## Fdd2 Y3Ge5(011) on Fd-3m NdPt2(100)
r2SCAN+rVV10 results
work of separation W_sep: 3.03 J/m^2
shortest nearest-neighbor distance across the interface: 2.58 angstrom
work function difference (Y3Ge5 minus NdPt2): 1.53 eV

## P213 CoSi(100) on P-4m2 InGaP2(100) [zincblende (110)]
r2SCAN+rVV10 results
remark: this method failed a lab check: work of separation
work of separation W_sep: 1.59 J/m^2

## La(111) on TaB(111) (CrB structure)
r2SCAN+rVV10 results
work of separation W_sep: 3.06 J/m^2
effective work of adhesion min(W_sep, 2γ_metal): 1.70 J/m^2
contact angle θ: 0 °
metal–substrate distance: 2.31 angstrom

## P4/nmm ThOTe(001) on Fd-3m Ge(100), coincidence cell 4
r2SCAN+rVV10 results
work of separation W_sep: 0.608 J/m^2
shortest nearest-neighbor distance across the interface: 2.72 angstrom
interface dipole Δ: 0.187 eV

## Fm-3m PbSe(110) on Imma BaPbO3(121)
r2SCAN+rVV10 results
work of separation W_sep: 1.17 J/m^2
shortest nearest-neighbor distance across the interface: 1.80 angstrom

## Im-3m Na(110) on Pm-3m Cu3Au(111), fit 3
r2SCAN+rVV10 results
work of separation W_sep: 1.48 J/m^2
shortest nearest-neighbor distance across the interface: 2.67 angstrom
work function difference (Na minus Cu3Au): -2.05 eV

## I-42m Cu2ZnGeS4(001) on Fm-3m YN(100)
r2SCAN+rVV10 results
work of separation W_sep: 1.06 J/m^2
shortest nearest-neighbor distance across the interface: 1.95 angstrom
interface dipole Δ: 1.18 eV

## Pd(001) on ZrSiO4(100) (zircon structure)
r2SCAN+rVV10 results
remark: this method failed a lab check: a work of adhesion's change between two substrates
work of separation W_sep: 1.06 J/m^2
effective work of adhesion min(W_sep, 2γ_metal): 1.06 J/m^2
contact angle θ: 120 °

## Pm-3m FeCo(110) on Pnma SrZrO3(001)
r2SCAN+rVV10 results
remark: this method failed a lab check: work of separation
work of separation W_sep: 1.55 J/m^2

## I41/amd ScPO4(110) on Fm-3m CaSe(100)
r2SCAN+rVV10 results
work of separation W_sep: 0.55 J/m^2
shortest nearest-neighbor distance across the interface: 2.29 angstrom
interface dipole Δ: 0.52 eV

## Ibam SiS2(100) on F-43m CdTe(111)B
r2SCAN+rVV10 results
work of separation W_sep: 0.18 J/m^2
shortest nearest-neighbor distance across the interface: 2.76 angstrom
interface dipole Δ: -0.76 eV

## Pmn21 Ag3PS4(010) on P42/nmc ZrO2(101)
r2SCAN+rVV10 results
work of separation W_sep: 0.611 J/m^2
shortest nearest-neighbor distance across the interface: 2.51 angstrom
interface dipole Δ: 0.228 eV

## F-43m ZnS(110) on C2/m As2Te3(100)
r2SCAN+rVV10 results
work of separation W_sep: 0.23 J/m^2
shortest nearest-neighbor distance across the interface: 2.79 angstrom
interface dipole Δ: 0.63 eV

## P63/mmc Zr(10-11) on P21212 As2SO6(001)
r2SCAN+rVV10 results
remark: this method failed a lab check: work of separation
work of separation W_sep: 5.30 J/m^2

## Fm-3m NaI(100) on P42/mnm GeO2(100)
r2SCAN+rVV10 results
work of separation W_sep: 0.412 J/m^2
shortest nearest-neighbor distance across the interface: 2.43 angstrom
interface dipole Δ: -0.107 eV

## P42/m PdS(110) on Pm-3m SrTiO3(110)
r2SCAN+rVV10 results
work of separation W_sep: 0.558 J/m^2
shortest nearest-neighbor distance across the interface: 1.66 angstrom
interface dipole Δ: 1.72 eV